First-principles data

According to DFT (r2SCAN), tetragonal Mg4NbPt5 (space group P4/mmm) has an energy above hull (E_hull) of 13 meV atom⁻¹, a cohesive energy (E_coh) of 5.03 eV per atom, a N(EF) of 0.34 per eV per atom, an unrenormalised electronic heat capacity coefficient of 7.9 mJ/(mol K²), a density of 12.4 g/cm^3 and a spin-orbit-corrected formation energy per atom of -0.827 eV per atom.